{"compound": "rhombohedral In4 O9 Sr3", "space_group": "R3", "method": "SevenNet-0 (machine-learned potential)", "unit cell volume (hexagonal axes, 48 atoms) [Å³]": 731.6, "volume per atom [Å³]": 15.24}
{"compound": "tetragonal ordered Sn0.5Si0.5O2", "space_group": "I4_1/a", "method": "GGA-PBE", "unit cell volume [Å³]": 243.5, "number of atoms in the cell": 24, "volume per atom [Å³]": 10.15}
{"compound": "Ca2InTa3O10", "space_group": "P4/mmm", "method": "r²SCAN", "unit cell volume (16 atoms) [Å³]": 228.3}
{"compound": "MgBa2TeO6", "space_group": "Fm-3m", "method": "SevenNet-l3i5 (machine-learned potential)", "unit cell volume [Å³]": 558.7, "number of atoms in the cell": 40}